DFT results

NiPo2Cl in R-3m
functional: r2SCAN, from the Fermi surface
direction-averaged plasma frequency: 3.65 eV

orthorhombic yttrium ruthenium boride (YRuB$_{2}$) in Pnma
functional: r2SCAN, from the Fermi surface
direction-averaged plasma frequency: 2.07 eV

SrAg2Bi2 in P4/nmm
functional: r2SCAN, from the Fermi surface
direction-averaged plasma frequency: 4.12 eV

La2CBr in P-3m1
functional: r2SCAN, from the Fermi surface
direction-averaged plasma frequency: 2.33 eV